| Formula | Space group | Theory | Result |
|---|---|---|---|
| SnAgSr | P-62m | vdW-DF2 | unit cell volume (Z = 3) 273.1 Å³ |
| NbTaP2 | Imm2 | DFT-PBE | unit cell volume 127.6 Å³; number of formula units Z 2 |
| barium aluminum tantalate (Ba2AlTaO6) | P4/mmm | DFT-PBE | unit cell volume (10 atoms) 131.6 Å³ |
| HgCsI3 | P4/mbm | r2SCAN+rVV10 | unit cell volume 435.2 Å³; number of atoms in the cell 10 |
| CuLaGe3 | I4mm | r2SCAN+rVV10 | unit cell volume 195.8 Å³; number of atoms in the cell 10 |
| titanyl bromide (TiOBr2) | Imm2 | r2SCAN+D4 | unit cell volume 178.6 Å³; number of formula units Z 2 |
| AlB3N2P2 | Pmm2 | GFN1-xTB (tight binding) | unit cell volume (8 atoms) 115.4 Å³; volume per atom 14.43 Å³ |
| MgSiSe3 | R-3 | rMS-RPBEl | unit cell volume (hexagonal axes) 649.3 Å³; number of formula units Z 6; volume per atom 21.64 Å³ |
| AsInO3 | Pnma | DFT-r2SCAN | unit cell volume (Z = 4) 251.3 Å³; volume per atom 12.56 Å³ |
| HfTaC2 | P4/mmm | DFT-PBE | unit cell volume 47.40 Å³; number of atoms in the cell 4 |
| Ge3Si5 | C2/c | PET-OMAD-S (machine-learned potential) | unit cell volume 668.9 Å³; number of formula units Z 4; volume per atom 20.90 Å³ |
| Ga9ZrY2 | P4/mmm | DFT-r2SCAN | unit cell volume (Z = 1) 220.8 Å³ |
| InGa2P2As | Imm2 | GFN1-xTB (tight binding) | unit cell volume (Z = 2) 283.6 Å³ |
| TaZrSeTe3 | P3m1 | vdW-DF3-opt2 | unit cell volume 161.6 Å³; number of atoms in the cell 6; volume per atom 26.94 Å³ |
| In3Bi2O8 | C2/m | DFT-r2SCAN | unit cell volume (26 atoms) 378.6 Å³ |
| AlInS3 | P61 | DFT-r2SCAN | unit cell volume 714.6 Å³; number of atoms in the cell 30; volume per atom 23.82 Å³ |
| Sc3HfTi4N8 | C2/m | DFT-r2SCAN | unit cell volume 334.7 Å³; number of formula units Z 2 |
| Cd3PBrI2 | Pm | DFT-HSE06 | unit cell volume 253.7 Å³; number of atoms in the cell 7 |
| FeYLiH6 | F-43m | DFT-PBE | unit cell volume 293.0 Å³; number of formula units Z 4 |
| GaIn2P2As | P3m1 | DFT-PBEsol | unit cell volume (6 atoms) 147.2 Å³ |
| Ni7La3B2 | R-3m | DFT-r2SCAN | unit cell volume (hexagonal axes) 509.0 Å³; number of formula units Z 3 |
| ZnSnMg4O6 | P-3m1 | DFT-r2SCAN | unit cell volume (12 atoms) 123.8 Å³; volume per atom 10.32 Å³ |
| platinum manganese (MnPt) | P4/mmm | DFT-PBE | unit cell volume (2 atoms) 29.23 Å³ |
| AlN | P42/mnm | DFT-PBEsol | unit cell volume 87.31 Å³; number of formula units Z 4; volume per atom 10.91 Å³ |
| Y4HfNi5 | P4/mmm | DFT-r2SCAN | unit cell volume 184.0 Å³; number of atoms in the cell 10 |
| Ni2CoPtB4 | Pm | MACE-MPA-0 (machine-learned potential) | unit cell volume 69.61 Å³; number of formula units Z 1; volume per atom 8.701 Å³ |
| orthorhombic calcium chloride | Pnnm | DFT-r2SCAN | unit cell volume (6 atoms) 168.4 Å³ |
| P4N2H6S4 | P1 | r2SCAN+D4 | unit cell volume 267.7 Å³; number of formula units Z 1 |
| neptunium tetrafluoride (NpF4) | C2/c | r2SCAN+U | unit cell volume 918.6 Å³; number of formula units Z 12; volume per atom 15.31 Å³ |
| PtBaS3 | Pnma | DFT-r2SCAN | unit cell volume (Z = 4) 452.8 Å³ |
| Li10Sc3TeBr17 | P2/m | DFT-r2SCAN | unit cell volume (62 atoms) 1542 Å³ |
| YLiS2 | P-3m1 | SevenNet-0 (machine-learned potential) | unit cell volume (4 atoms) 84.07 Å³ |